Simulation summary

Formula; Symmetry; Method; Result
Rb3CeTb2S6; C2/m; r²SCAN+rVV10; "total magnetic moment without the Tb 4f contribution 1 μB per formula unit; magnetisation without the terbium 4f contribution 0.035 T"
GdTbCu2O2Te2; P4mm; r²SCAN; total magnetic moment without the Tb 4f contribution 0.00 μB per formula unit